First-principles data

HSE06 run on WGaS4 (space group C2/m) finished: volume per atom = 19.3 Å^3/atom
r2SCAN run on Hf2ZrGe2 (space group P4/mbm), (221) surface finished: E_vac − EF = 4.00 eV